PBE+D3(BJ) gives β-silicon nitride (P63/m) a unit cell volume (Z = 2) of 146.2 Å³.